Calculated properties

Ba4Sr4CuAg3Sb4 in P-43m / r2SCAN / volume of the conventional unit cell: 536.8 Å³ / number of atoms in the cell: 16
FeTi2S4 in Fd-3m / optB86b-vdW (remark: not the ground state) / volume of the conventional unit cell (Z = 8): 989.0 Å³ / volume per atom: 17.66 Å³
GdPt3 in Pm-3m / r2SCAN / volume of the conventional unit cell: 69.88 Å³ / number of atoms in the cell: 4
Ta2CrOs in P4/mmm / optB86b-vdW / volume of the conventional unit cell (Z = 1): 61.06 Å³ / volume per atom: 15.27 Å³
Sn2GeI6 in R-3 / r2SCAN+rVV10 / volume of the conventional unit cell (hexagonal axes): 1051 Å³ / number of formula units Z: 3
RbCa(N3)2Br in Cmmm / r2SCAN / volume of the conventional unit cell: 446.2 Å³ / number of atoms in the cell: 18
Tl2In2Ga2Te9 in P-4 / r2SCAN+rVV10 / volume of the conventional unit cell (15 atoms): 489.5 Å³ / volume per atom: 32.63 Å³
K2Au2ZrTe4 in C222 / HSE06 / volume of the conventional unit cell (18 atoms): 599.2 Å³
IrO2 in P4_2/mnm / PBEsol / volume of the conventional unit cell (6 atoms): 63.65 Å³
perovskite KNiF3 in Pm-3m / r2SCAN (remark: doubtful) / volume of the conventional unit cell (5 atoms): 62.01 Å³ / volume per atom: 12.40 Å³
PdAl in R-3m / PBEsol / volume of the conventional unit cell (hexagonal axes, Z = 3): 84.53 Å³
AgAl4 in R-3m / r2SCAN / volume of the conventional unit cell (hexagonal axes): 485.7 Å³ / number of atoms in the cell: 30
Li2V6TlO12 in P-3 / PBE+U / volume of the conventional unit cell (Z = 1): 224.7 Å³
VTaGe4 in P-1 / PBEsol / volume of the conventional unit cell: 90.71 Å³ / number of atoms in the cell: 6 / volume per atom: 15.12 Å³
Li4SCl2 in R-3m / r2SCAN / volume of the conventional unit cell (hexagonal axes, 21 atoms): 384.9 Å³
half-Heusler ThRhSb / HSE06 / volume of the conventional unit cell: 296.8 Å³ / number of atoms in the cell: 12
Zr4Pt2CN in P-3m1 / PBEsol / volume of the conventional unit cell: 125.0 Å³ / number of formula units Z: 1
Hf2Ni3Al5 in Cmc21 / r2SCAN / volume of the conventional unit cell (40 atoms): 594.0 Å³
InB2P3 in I-4m2 / PBEsol / volume of the conventional unit cell: 183.7 Å³ / number of formula units Z: 2
TaNb6N7 in P-6m2 / PET-MAD-S 1.6 (machine-learned potential) / volume of the conventional unit cell: 152.9 Å³ / number of formula units Z: 1
zincblende InP in F-43m / r2SCAN / volume of the conventional unit cell (8 atoms): 206.1 Å³ / volume per atom: 25.76 Å³
WAu3 in Fm-3m / PET-OMat-S (machine-learned potential) / volume of the conventional unit cell (Z = 4): 276.3 Å³ / volume per atom: 17.27 Å³
HfMg in P-6m2 / PBE / volume of the conventional unit cell (Z = 1): 43.80 Å³
Ga5As2Sb3 in Imm2 / PBEsol / volume of the conventional unit cell: 521.5 Å³ / number of atoms in the cell: 20 / volume per atom: 26.07 Å³
PbF2 in Fm-3m / B3LYP / volume of the conventional unit cell (Z = 4): 216.4 Å³ / volume per atom: 18.03 Å³
Pd5TlGe in P4/mmm / r2SCAN / volume of the conventional unit cell: 115.1 Å³ / number of atoms in the cell: 7
CoNiAgIr in Pmm2 / PET-OMat-S (machine-learned potential) / volume of the conventional unit cell (Z = 1): 55.11 Å³ / volume per atom: 13.78 Å³
TiS in I4_1md / BLYP / volume of the conventional unit cell: 127.0 Å³ / number of formula units Z: 4
NdRhSe in P63/mmc / r2SCAN / volume of the conventional unit cell (Z = 2): 125.0 Å³
Mg3Zn2CdTe6 in P31m / r2SCAN / volume of the conventional unit cell: 386.1 Å³ / number of atoms in the cell: 12 / volume per atom: 32.17 Å³
HgZn2S2Se in R3m / r2SCAN+D3(BJ) / volume of the conventional unit cell (hexagonal axes): 399.1 Å³ / number of formula units Z: 3
LaSiBO5 in P31 / r2SCAN / volume of the conventional unit cell: 277.0 Å³ / number of formula units Z: 3